Simulation summary

1. Zn2Pd2ScLa (P-3m1): r²SCAN atomic volume 19.8 Å³/atom
2. Rh3Co7 (P-6m2): PET-OMat-S (machine-learned potential) shear modulus (VRH average) 104.2 GPa, E_Hill 262.5 GPa, C11 334.6 GPa, C12 116.3 GPa, C13 95.23 GPa, C33 355.2 GPa
3. GaAu4Mg2 (C2/m): r²SCAN atomic volume 18.7 Å³/atom
4. AgYSi (Pnma): r²SCAN main component V_zz of the EFG tensor at Y 2.71 ×10²¹ V/m², Y-site field-gradient asymmetry parameter 0.61, main component V_zz of the EFG tensor at Ag -3.52 ×10²¹ V/m², Ag-site field-gradient asymmetry parameter 0.65, main component V_zz of the EFG tensor at Si 3.60 ×10²¹ V/m², Si-site field-gradient asymmetry parameter 0.44
5. Fe5Ta2SiB2 (P4/mbm): r²SCAN Re ε_r at 633 nm wavelength 18, imaginary part of the dielectric function at 633 nm 23
6. Ga2Fe6B (110) surface (Fm-3m): r²SCAN work function φ 4.39 eV
7. V2NbSe6 (C2/m): r²SCAN with spin–orbit coupling μ_orb of Nb (spins ∥ b) -0.005 μ_B, μ_orb of V (spins ∥ b) -0.022 μ_B
8. CaRbAs (P4/nmm): r²SCAN+rVV10 electron occupation of the 4p subshell per rubidium atom 6.0, mean energy of the filled rubidium 4p states measured from the valence band edge -11.57 eV, electron occupation of the 4s subshell per arsenic atom 1.8, mean energy of the filled arsenic 4s states measured from the valence band edge -8.60 eV, electron occupation of the 4p subshell per arsenic atom 4.9, mean energy of the filled arsenic 4p states measured from the valence band edge -0.49 eV